Simulation summary

r²SCAN+D4 gives yttrium(III) telluride (Y<sub>2</sub>Te<sub>3</sub>) (R-3m) a ρ of 5.32 g/cm3 and a decomposition energy (negative if stable) of 74 meV atom⁻¹. r²SCAN predicts that strontium aluminum niobate (Sr<sub>2</sub>AlNbO<sub>6</sub>) (Fm-3m) (+1% biaxial strain in the (110) plane) has a ρ of 5.425 g/cm3, a mean NN distance of 2.092 Å, a shortest Nb–neighbor distance in the first coordination shell of 1.986 Å, a longest Nb–neighbour distance in the first coordination sphere of 1.995 Å and an ε<sub>⊥</sub> (normal to the (110) plane) of -0.587 %. r²SCAN+rVV10 predicts that Cr4SeS5 (P1) has a ρ of 4.27 g/cm3, a decomposition energy (negative if stable) of 4 meV atom⁻¹ and a cohesive energy per atom of 4.32 eV per atom. r²SCAN gives MgP<sub>2</sub>N<sub>4</sub> (R-3) a ρ of 3.14 g/cm3, a decomposition energy (negative if stable) of 19 meV atom⁻¹ and a cohesive energy per atom of 4.78 eV per atom.